* Pd$_{2}$CoSe$_{6}$ in C2/m: r²SCAN+rVV10 450 nm reflectance 55 %, 550 nm reflectance 54 %, 633 nm reflectance 51 %, 650 nm reflectance 51 %
* Rh$_{3}$W$_{2}$B$_{5}$ in Imm2: DFT (r2SCAN) 450 nm reflectance 57 %, 550 nm reflectance 55 %, 633 nm reflectance 56 %, 650 nm reflectance 57 %